DFT results

r²SCAN gives Rh4SiAs3 [Pm] a net magnetization of 0.00 μB/atom.